Calculated properties

With r2SCAN, we obtain for Tb₂OsB₆ [#55] (remark: 4f levels left out) an energy above hull of 0.0 meV/atom, a states at Fermi level of 0.07 per eV per atom, an unenhanced Sommerfeld coefficient of 1.44 mJ/(mol K²), a density of 9.79 g/cm³ and a formation energy with spin-orbit coupling of -0.707 eV/atom.

With r2SCAN+rVV10, we obtain for amorphous CH (atomic ratio C:H = 95:5, 3.389 g/cc) (remark: a learned potential made the glass; the glass is under strong stress) a vibrational entropy at 300 K of 0.346 k_B per atom and a zero-point energy of 188 meV/atom.

With r2SCAN, we obtain for Sc₅ZrZn₃ [#193] an energy above hull of 60 meV/atom, a cohesive energy of 3.59 eV/atom, a states at Fermi level of 0.65 per eV per atom, an unenhanced Sommerfeld coefficient of 13.77 mJ/(mol K²) and a density of 4.65 g/cm³.

With PBEsol+DMFT, we obtain for Ru2Pt [R32] an electronic heat capacity coefficient γ of 10.590 mJ/(mol K²).